tetragonal Co4Fe2AlGa (P4/mmm) ((1+1) SL) was studied in r2SCAN, where its volume per atom equals 11.4 Å³/atom.

Within r2SCAN, orthorhombic TaFeGe (Pnma) (spin-unpolarized) is found to have a volume per atom of 13.9 Å³/atom.

orthorhombic RbKMnO4 (Pnma) was studied in r2SCAN+U, where its volume per atom equals 17.2 Å³/atom.

Within EAM (force field), MoNi5 (P-62m) (at 20 GPa) is found to have a volume per atom of 10.5 Å³/atom.

Within MACE-MPA-0 (machine-learned potential), Ge5Si7C4 (Pm) is found to have a volume per atom of 15.6 Å³/atom.

tetragonal Sc5PtAu4 (P4/mmm) was studied in r2SCAN, where its volume per atom equals 19.0 Å³/atom.

Within PBEsol, tetragonal Ni2AgPb (I4/mmm) is found to have a volume per atom of 14.8 Å³/atom.

Within r2SCAN, trigonal IrCu2Zn6 (P-3m1) is found to have a volume per atom of 13.3 Å³/atom.

Within r2SCAN, triclinic In6B (P1) is found to have a volume per atom of 25.8 Å³/atom.

tetragonal Sc2Pt8P (P4/mmm) (at 1.5 GPa) was studied in N12, where its volume per atom equals 15.3 Å³/atom.

Within r2SCAN+rVV10, cubic Pt7Te (Fm-3m) is found to have a volume per atom of 15.9 Å³/atom.

orthorhombic Mg2HgZnSe4 (Pmm2) was studied in LDA, where its volume per atom equals 24.9 Å³/atom.

La2BiTe (I41/amd) was studied in r2SCAN+rVV10, where its volume per atom equals 35.0 Å³/atom.

Within LDA, CaMgS2O8 (R-3) is found to have a volume per atom of 10.4 Å³/atom.

Within r2SCAN+rVV10, monoclinic La6P5Te (C2/m) is found to have a volume per atom of 28.6 Å³/atom.

monoclinic Cs3RbPd2Te4 (C2) (at 4 GPa) was studied in PBEsol, where its volume per atom equals 31.9 Å³/atom.

Ba23HgSb8(BO3)8 (P3m1) was studied in r2SCAN, where its volume per atom equals 24.7 Å³/atom.

Within r2SCAN0, monoclinic Ba2Sn3O8 (C2/m) is found to have a volume per atom of 15.9 Å³/atom.

trigonal Th3SeS2 (P-3m1) was studied in LDA, where its volume per atom equals 23.1 Å³/atom.

orthorhombic Fr2PdP2 (Cmcm) was studied in r2SCAN+rVV10, where its volume per atom equals 32.6 Å³/atom.

Sc4In3Al (P4/mmm) was studied in LDA, where its volume per atom equals 20.1 Å³/atom.

triclinic C13H9Cl2N5 (P-1) was studied in r2SCAN+rVV10, where its volume per atom equals 10.7 Å³/atom.

Within r2SCANh, tetragonal MgCd7Be8O16 (I-4) is found to have a volume per atom of 10.1 Å³/atom.

Within r2SCAN+rVV10, monoclinic Al2SeSCl2 (Cm) is found to have a volume per atom of 24.9 Å³/atom.